- LiSrSeF [P4/nmm]: hybrid DFT (HSE06) total magnetic moment 0.00 μB per formula unit
- Ti5Re4Al [P4/mmm]: DFT (r2SCAN) total magnetic moment 0.00 μB per formula unit
- AlSnO(BO3) [Pnma]: hybrid DFT (HSE06) total magnetic moment 0.00 μB per formula unit
- TiTaFe2 [Fm-3m]: PW91 total magnetic moment 0.81 μB per formula unit
- NiCu [C2/m]: PW91 total magnetic moment 0.21 μB per formula unit
- NbVSe8 [P422]: DFT (r2SCAN) total magnetic moment 0.00 μB per formula unit
- La4Y2Cu3P3O6 [Cmcm]: DFT (r2SCAN) total magnetic moment 0.00 μB per formula unit
- Pb8Sn7TaTe16 [Cm]: r²SCAN+rVV10 total magnetic moment 3.00 μB per formula unit
- GaAlSbAs [R3m]: r²SCAN+rVV10 total magnetic moment 0.00 μB per formula unit
- NaBiW2O8 [I-4]: DFT (r2SCAN) total magnetic moment 0.00 μB per formula unit
- YTiO3Cl [P4/nmm]: DFT (r2SCAN) total magnetic moment 0.00 μB per formula unit
- Lu2Ni2Al [Immm]: DFT (r2SCAN) total magnetic moment 0.00 μB per formula unit
- Mn2FeAl3 [P4/mmm]: vdW-DF total magnetic moment 4.13 μB per formula unit
- La2TiFeO6 [R-3]: DFT (PBEsol) (remark: another spin order may be lower) total magnetic moment 4.0 μB per formula unit
- YAuAl [Pnma]: DFT (r2SCAN) total magnetic moment 0.00 μB per formula unit
- MgCrO4 [F-43m]: DFT (PBE) total magnetic moment 0.00 μB per formula unit
- EuBiW2O9 [Pnma]: PBE+D3 total magnetic moment 6.01 μB per formula unit
- MnRh3Ga4 [P4/mmm]: DFT (r2SCAN) total magnetic moment 2.75 μB per formula unit
- WMo2S14 [P312]: HSE06+D3 total magnetic moment 0.00 μB per formula unit
- MnCuGa [P6_3/mmc]: AM05 (remark: other calculations of this phase find no net moment) total magnetic moment 3.08 μB per formula unit
- Co7Ge [Cmcm]: DFT (r2SCAN) total magnetic moment 12.71 μB per formula unit
- TaWCo6 [Pmm2]: DFT (PBEsol) (remark: another spin order may be lower) total magnetic moment 2.42 μB per formula unit
- V2PdZn [P4/mmm]: DFT (PBEsol) total magnetic moment 0.00 μB per formula unit
- TbFe4B [P6/mmm]: DFT (r2SCAN) (remark: 4f moments left out) total magnetic moment 8.39 μB per formula unit